crystal & symmetry & theory & result \\
\hline
BePd$_{2}$ & #139 & LDA & unit cell volume 70.83 Å³; number of formula units Z 2 \\
TiHfTaGe$_{6}$ & #3 & HSE03 & cell volume V 147.6 Å³; number of formula units Z 1; volume per atom 16.40 Å³ \\
K$_{2}$LiIrCl$_{6}$ & #164 & r2SCAN+rVV10 & unit cell volume 237.7 Å³; number of formula units Z 1; volume per atom 23.77 Å³ \\
Sc$_{2}$WB$_{6}$ & #166 & r²SCAN & unit cell volume (hexagonal axes) 249.8 Å³; number of atoms in the cell 27; volume per atom 9.250 Å³ \\